Calculated properties

| Compound | Space group | Case | Theory | Remark | Result |
|---|---|---|---|---|---|
| La$_{6}$PdTe$_{2}$ | P$\bar{6}$2m | - | r²SCAN+rVV10 | - | La 5d PDOS per atom integrated over occupied states 2.3; DOS-weighted average of E − E$_{F}$ over occupied La 5d states -1.62 eV; La 4f PDOS per atom integrated over occupied states 0.1; DOS-weighted average of E − E$_{F}$ over occupied La 4f states -1.47 eV; Pd 4d PDOS per atom integrated over occupied states 9.1; DOS-weighted average of E − E$_{F}$ over occupied Pd 4d states -3.54 eV |
| Na2MgSi5O12 | P2/c | Tb on Na's site, site 2f at 0.5 0.46 0.25 | HSE06 | further charges may be stable; 4f levels left out | charge-state transition level (2+/0) referenced to the VBM 5.68 eV; charge-state transition level (2+/0) under the CBM 1.32 eV |
| CsCl-type ThTe(111)/cubic HfO$_{2}$(111) | - | - | r²SCAN+rVV10 | this method failed a lab check: work of separation | interface separation energy 1.03 J m⁻² |
| ordered BaZr$_{0.75}$Ti$_{0.25}$O$_{3}$ | P4/mmm | Zr 3d photoelectron line, reference: zirconium, in space group 194 | r2SCAN | - | E$_{B}$ referred to the valence-band maximum (VBM) 179.11 eV; ΔBE 0.31 eV; core-level shift excluding final-state screening -1.85 eV; relaxation contribution to the binding energy shift 2.16 eV |
| Ti$_{3}$Nb$_{2}$Ru$_{5}$ | P$\bar{1}$ | Zr$_{Nb}$, substitution level 1/6 | HSE06 | - | substitutional energy -0.93 eV |
| Zr3SnO8 | P-43m | holes | HSE06+SOC | - | thermopower S with 1e+18 carriers/cm³ at 600 K 882 μV/K; thermopower S with 1e+19 carriers/cm³ at 600 K 684 μV/K; thermopower S with 1e+20 carriers/cm³ at 600 K 485 μV/K; thermopower S with 1e+21 carriers/cm³ at 600 K 286 μV/K |
| ordered Sn$_{0.75}$Ge$_{0.25}$Se | Pm | - | r²SCAN+rVV10 | - | Sn 5s PDOS per atom integrated over occupied states 1.8; barycentre of the filled part of the Sn 5s band referenced to the valence band edge E$_{v}$ -5.92 eV; Sn 5p PDOS per atom integrated over occupied states 1.9; Ge 4s PDOS per atom integrated over occupied states 1.8; barycentre of the filled part of the Ge 4s band referenced to the valence band edge E$_{v}$ -7.17 eV; Ge 4p PDOS per atom integrated over occupied states 2.0 |
| ordered Ba$_{3}$Si$_{0.5}$Ge$_{0.5}$O | I$\bar{4}$2m | - | LDA | doubtful: it includes the strain energy of another functional's geometry | ΔE$_{mix}$ vs. I4/mcm Ba$_{3}$GeO and I4/mcm Ba$_{3}$SiO 0.604 meV/atom |
| CsFeTiSe$_{3}$ | P2$_{1}$/m | - | r²SCAN+rVV10 | - | electronic DOS at the Fermi energy 0.27 per eV per atom |
| In$_{4}$Sn$_{3}$O$_{12}$ | P$\bar{1}$ | - | r2SCAN | - | bulk modulus B 181 GPa |
| BaAu$_{2}$Al | Pnma | - | r2SCAN | - | lightness (L*) 80; CIE a* -3; color parameter b* 7; metric chroma C*$_{ab}$ 7 |
| Zr2CrAl3 | P63/mmc | - | r2SCAN | - | minimum Al–Al interatomic distance 2.63 Å; shortest Cr–Al distance 2.66 Å; shortest Zr–Al distance 3.04 Å |
| YBiOS$_{2}$ | Ima2 | - | mBEEF | doubtful: the cell and its end members may not have kept one structure | ΔE$_{mix}$ vs. Ibam Bi$_{2}$OS$_{2}$ and Ibam Y$_{2}$OS$_{2}$ -2.096 meV/atom |
| FrLi2H3 | Cmcm | - | r²SCAN shifted to the HSE06 gap | - | refractive index extrapolated to infinite wavelength 1.67; optical permittivity ε$_{opt}$ 2.80; optical constant n at 589 nm 1.72; optical anisotropy Δn in the long-wavelength limit 0.012; birefringence value (Δn) at λ = 589 nm 0.011; V$_{d}$ 21 |
| ordered Ba$_{0.25}$Ca$_{0.75}$I$_{2}$ | R$\bar{3}$m | - | r²SCAN+rVV10 | - | cell volume per atom 43.3 Å^3/atom |
| ordered In$_{0.25}$Ga$_{0.25}$Al$_{0.5}$Sb | I$\bar{4}$ | - | HSE06 | - | computed band gap 1.27 eV |